C<sub>14</sub>H<sub>18</sub>N<sub>4</sub>O<sub>2</sub>S<sub>2</sub>Si [C2] by HSE => computed energy band gap 3.50 eV
SnHg<sub>2</sub>Cd<sub>3</sub>Se<sub>6</sub> [C2], same cell size and shape as SnHg<sub>2</sub>Zn<sub>3</sub>Se<sub>6</sub> by HSE => computed energy band gap 0.00 eV
Rb<sub>2</sub>BrF [P4/nmm] by r²SCAN+rVV10 => computed energy band gap 4.87 eV
CaIn<sub>2</sub>F<sub>8</sub> [C2/m] by GW (G0W0 from r²SCAN) => computed energy band gap 9.01 eV
Rb<sub>2</sub>TaNbO<sub>6</sub> [Imm2], same cell size and shape as K<sub>2</sub>TaNbO<sub>6</sub> by HSE => computed energy band gap 3.39 eV
K<sub>2</sub>PtICl<sub>3</sub> [Amm2] by HSE => computed energy band gap 2.33 eV
InAl<sub>3</sub>N<sub>3</sub>Sb [Pm], same cell size and shape as InAl<sub>3</sub>N<sub>3</sub>As by HSE => computed energy band gap 0.00 eV
Mg4RhBi [C2/c] by HSE => computed energy band gap 0.00 eV